Calculations on Ag3Cu3La2Sr (space group P-62m, no. 189) (+0.8% uniaxial strain along [11-20]) with DFT (r2SCAN) yield a mean transverse strain of -0.342 %.

Calculations on Ni2CoHf3Si3 (space group P3m1, no. 156) (+1.5% uniaxial strain along [0001]) with DFT (r2SCAN) yield a mean transverse strain of -0.464 %.

Calculations on ordered Cd0.375Zn0.625Se0.5Te0.5 (space group R3m, no. 160) (-2.25% uniaxial strain along [0001]) with DFT (r2SCAN) yield a mean transverse strain of 0.658 %.

With DFT (r2SCAN), we obtain for LiO (space group P-62m) (+2% uniaxial strain along [1-100]) a mean transverse strain of -0.276 %.

Calculations on MoTiNb2 (space group P4/mmm, no. 123) (+0.5% uniaxial strain along [001]) with DFT (r2SCAN) yield a mean transverse strain of -0.152 %.

Calculations on Al5W2Ti (space group P4/mmm, no. 123) (+0.5% uniaxial strain along [110]) with DFT (r2SCAN) yield a mean transverse strain of -0.122 %.

With DFT (r2SCAN), we obtain for Nb3Si5C8 (space group P3m1) (-1.2% uniaxial strain along [1-100]) a mean transverse strain of 0.261 %.

With DFT (r2SCAN), we obtain for rhombohedral perovskite AlLaO3 (+0.8% uniaxial strain along [0001]) a mean transverse strain of -0.150 %.

With hybrid DFT (HSE06), we obtain for ScK3Cl6 (space group R-3, no. 148) (+2.4% uniaxial strain along [0001]) a mean transverse strain of -0.567 %.